Computed values

A neutral iron vacancy in intermetallic Fe2Ir3 (R-3m) was studied in r2SCAN meta-GGA, where its total magnetic moment change ΔM upon vacancy formation equals 2.58 μ_B.

Within r2SCAN meta-GGA, a neutral O vacancy in CdTiO3 (Pna21) is found to have a total magnetic moment change ΔM upon vacancy formation of 0.00 μ_B.

A neutral Ga vacancy in V4GaC3 (P63/mmc) was studied in DFT (PBEsol), where its total magnetic moment change ΔM upon vacancy formation equals 0.00 μ_B.

Within r2SCAN0, a neutral oxygen vacancy in As2 O9 Zr2 (Cmce) is found to have a total magnetic moment change ΔM upon vacancy formation of 0.00 μ_B.